Computed values

Q: What does vdW-DF2 give for Ac1 Br1 Ge1 Mg1 in No. 166?
A: The formation energy from the elements is -1.22 eV per atom.

Task: estimate the r²SCAN+rVV10 result for RhNbF8 in P-1.
Answer: formation energy from the elements -2.73 eV per atom

Q: What does revPBE+D3 give for Nb2 Ni1 O6 in No. 60 (remark: D3 may have made this false)?
A: The formation energy from the elements is -2.10 eV per atom.

Task: estimate the DFT-HSE06 result for Ge7 Sb1 in No. 160.
Answer: formation energy from the elements 0.34 eV per atom

Q: What does DFT-r2SCAN give for Cl7 Nb3 Se5 in No. 11?
A: The formation energy from the elements is -1.21 eV per atom.

Task: estimate the r²SCAN+rVV10 result for Ag2 Cd1 Se2 Sn1 Te2 in No. 42.
Answer: formation energy from the elements -0.29 eV per atom

Task: estimate the DFT-r2SCAN result for HoPdGa2 in Cmcm.
Answer: formation energy from the elements -0.86 eV per atom

Q: What does DFT-r2SCAN give for B1 Cr2 in No. 12?
A: The formation energy from the elements is -0.17 eV per atom.